Simulation summary

Calculations on YNiLiSi2 (I-4m2) with PBEsol yield an enthalpy of formation of -0.71 eV atom⁻¹.

With r²SCAN, we obtain for Ba2PbSiSe6 (C2) an enthalpy of formation of -1.16 eV atom⁻¹.

With r²SCAN, we obtain for distrontium germanide (Sr2Ge) (#225) an enthalpy of formation of -0.64 eV atom⁻¹.

Calculations on PdIrSrO6 (#149) with N12 yield an enthalpy of formation of -1.04 eV atom⁻¹.

Calculations on FeSi (P21/c) with r²SCAN yield an enthalpy of formation of -0.23 eV atom⁻¹. Experimentally, FeSi (P213) has a formation enthalpy of -19 kcal/mol (298 K).

Calculations on BiSnPt2 (#187) with r²SCAN+rVV10 yield an enthalpy of formation of -0.42 eV atom⁻¹.

Calculations on Rb2U3O20I4 (#2) with r²SCAN yield an enthalpy of formation of -1.78 eV atom⁻¹.

Calculations on Ga2Zn2YSr (#164) with LDA yield an enthalpy of formation of -0.54 eV atom⁻¹.

With r²SCAN, we obtain for cesium tellurate (Cs2TeO4) (#139) an enthalpy of formation of -1.49 eV atom⁻¹.

Calculations on In2ZnAu (#194) with PBEsol yield an enthalpy of formation of -0.04 eV atom⁻¹.

With r²SCAN, we obtain for AuSc6C4 (#63) an enthalpy of formation of -0.61 eV atom⁻¹.

With PET-OMat-S (machine-learned potential), we obtain for Pt5Ni4Ti (#123) an enthalpy of formation of -0.28 eV atom⁻¹.